First-principles data

Formula; Symmetry; Method; Volume of the unit cell (Z = 2) [Å³]
K2PdH3Cl; Amm2; GGA-PBEsol; 260.3